Computed values

Ru₃Ti in Pm3̄m; optB88-vdW; unit cell volume (4 atoms) 56.91 Å³; volume per atom 14.23 Å³
YCaLiF₆ in P3; PBEsol; volume of the conventional unit cell 101.7 Å³; number of atoms in the cell 9
Pb₃Ta₃SeS₅ in P31m; PET-OMat-S (machine-learned potential); unit cell volume (Z = 1) 272.6 Å³
Al₂MgSi₂ in P3̄m1; r2SCAN; cell volume (Z = 1) 95.00 Å³
SnZrHfTe₆ in P3m1; LDA; volume of the conventional unit cell (9 atoms) 256.2 Å³; volume per atom 28.46 Å³
CeCs₂Cl₆ in P3̄m1; r2SCAN+rVV10; volume of the conventional unit cell (9 atoms) 285.4 Å³
rock-salt GaTe; PBEsol; unit-cell volume 194.0 Å³; number of atoms in the cell 8; volume per atom 24.25 Å³
Ca6TiS8 in Fm-3m; r2SCAN; cell volume 1419 Å³; number of formula units Z 4; volume per atom 23.66 Å³